## MgBeSe₂ (space group I-42d), Be self-interstitial
DD-RSH-CAM results
transition level above valence band (+2/0): 2.99 eV
transition level below conduction band (+2/0): 1.29 eV

## MnF4 (space group P21/c)
r2SCAN+U+rVV10 results
elastic constant (C11): 37.3 GPa
elastic constant (C12): 10.5 GPa
elastic constant (C13): 16.3 GPa
elastic constant (C22): 47.9 GPa
elastic constant (C23): 21.8 GPa
elastic constant (C33): 96.9 GPa

## Ag₂MgInS₄ (space group I-4)
DFT (r2SCAN) results
remark: metallic, and in good metals electrons carry most of the heat
bulk over shear modulus: 5.71
longitudinal sound speed: 4.16 km/s
transverse sound speed: 1.57 km/s
mean sound speed: 1.78 km/s
Debye temperature: 184 K
minimum lattice thermal conductivity: 0.49 W/(m K)

## melt-quenched amorphous Hf₀.₅₁Zr₀.₂₄La₀.₁₈Y₀.₀₇O₁.₈₈
r2SCAN+rVV10 results
remark: a learned potential made the glass
density: 7.656 g/cm³
Young's modulus: 131.717 GPa
mean coordination of the cations: 6.603
mean bond length: 2.208 Å
formation energy: -3.744 eV/atom

## K₄La₃NpSe₈ (space group R-3m)
r2SCAN+rVV10 results
rms displacement at 298 K (K, c): 0.120 Å
rms displacement at 298 K (K, perpendicular to c): 0.136 Å
rms displacement at 298 K (La, c): 0.109 Å
rms displacement at 298 K (La, perpendicular to c): 0.088 Å
rms displacement at 298 K (Np, c): 0.105 Å
rms displacement at 298 K (Np, perpendicular to c): 0.089 Å

## Ba2S3 (space group I41md)
AMSET (on HSE06's bands) results
mobility of electrons in the photodiode: 7.7 cm²/(V s)
mobility of holes in the photodiode: 4.9 cm²/(V s)

## Cu2AlGaS2Se2 (space group C2)
MACE-MPA-0 (machine-learned potential) results
volume: 20.7 Å³/atom

## Tl2SnTe (space group I-42d), on the lattice of In2SnTe
DFT (PBEsol) results
computed band gap: 0.00 eV

## BaEu (space group P4/nmm)
DFT (r2SCAN) results
states at the Fermi level: 0.83 per eV per atom

## GeOF₂ (space group Pnna)
r2SCAN+rVV10 results
electron density of states mass: 0.62 m_e
effective density of conduction states at 300 K: 1.2e+19 per cm³
distance to the next conduction band: 0.61 eV
hole mass: 9.7 m_e
hole density of states mass: 18 m_e
effective density of valence states at 300 K: 1.9e+21 per cm³

## Sc₄TiCd₅ (space group P4/mmm), (110)-plane biaxial strain: -1%
DFT (r2SCAN) results
remark: doubtful
energy relative to the unstrained cell: 2.249 meV/atom
mean in-plane stress, positive in tension: -1.776 GPa

## chalcopyrite AgAlS2 (space group I-42d)
DFT (r2SCAN) results
largest longitudinal e: 0.31 C/m²
largest longitudinal d: 6.2 pC/N
largest shear d: 13.5 pC/N
size of hydrostatic d: 0.0 pC/N
largest longitudinal g: 87.2 mV m/N
largest thickness coupling k2: 1.3 %

## Mo2Te3Se (space group P3m1)
r2SCAN+rVV10 results
electron mass (in the ab plane): 0.58 m_e
electron mass (along c): 11 m_e

## CaZn₂AlGa (space group F222)
DFT (LDA) results
volume: 17.8 Å³/atom

## Bi3InSn2Se8 (space group C2/m), Sn on Bi's site, site 2a at 0 0 0, in the growth that favours it most
r2SCAN+rVV10 with HSE06 band edges results
remark: further charges may be stable
formation energy with Fermi level at valence band top (charge +1): 0.10 eV
formation energy with Fermi level at valence band top (charge 0): 0.36 eV
formation energy with Fermi level at valence band top (charge -1): 0.58 eV

## tristrontium silicate (Sr₃SiO₅) (space group P4/ncc), electrons as charge carriers
r2SCAN+SOC results
Seebeck coefficient at 600 K (doping 1e+18 per cm³): -474 μV/K
Seebeck coefficient at 600 K (doping 1e+19 per cm³): -280 μV/K
Seebeck coefficient at 600 K (doping 1e+20 per cm³): -114 μV/K
Seebeck coefficient at 600 K (doping 1e+21 per cm³): -73 μV/K

## TlHgScF6 (space group P312)
hybrid DFT (HSE06) results
computed band gap: 4.23 eV

## Zr₂Ta₃Si₄ (space group P2₁/c)
DFT (PBEsol) results
formation energy: -0.89 eV/atom

## C₂₁H₁₃BF₂N₂S (space group P-1)
hybrid DFT (HSE06) results
computed band gap: 2.01 eV

## CrNi7 (space group P4/mmm)
DFT (r2SCAN) results
interband ε2 (3 eV): 12
interband ε2 (5 eV): 4.6

## TaVC₂ (space group R-3m)
DFT (r2SCAN) results
remark: The state that began with all its spins parallel has lost its moments, and lies 11 meV per spin above this order in r2SCAN, which is far less than parallel spins do in the model. So its spins don't follow the model, and none of these values can be relied on
mean spins with what they induce (V): 0.57 μB

## Fe₂CoInN (space group P4/mmm)
r2SCAN+SOC results
orbital moments (spins along a, N): 0.004 μB

## Ag2CdSiTe2Se2 (space group C2), (110) surface, ending in half a plane of Cd over Se, from the bulk band edges
r2SCAN+rVV10 results
surface ionization energy: 5.45 eV

## Y2S3 (space group Pnma), electrons
r2SCAN+SOC results
remark: The undoped crystal's own electrons and holes change the coefficient by 10 μV/K or more up to 10¹⁸ per cm³ at 900 K, and the second set's often at heavier doping and lower temperature too. Those values hang on the gap, and on giving electrons and holes the same relaxation time. r2SCAN usually makes a gap too narrow. HSE06 gives these bands a gap of 1.44 eV
highest power factor over relaxation time (300 K): 2.9 ×10¹⁰ W/(m K² s)
highest power factor over relaxation time (600 K): 8.1 ×10¹⁰ W/(m K² s)
highest power factor over relaxation time (900 K): 14 ×10¹⁰ W/(m K² s)